compound & space group & case & method & adsorption energy of CO in the random phase approximation [eV] \\
\hline
rhombohedral B1 Nb1 S1 & R$\bar{3}$m, no. 166 & (0001) surface plane & RPA, on RPBE's structures & -0.07 \\
cubic dititanium carbide & - & (100) surface plane & RPA, on RPBE's structures & -3.72 \\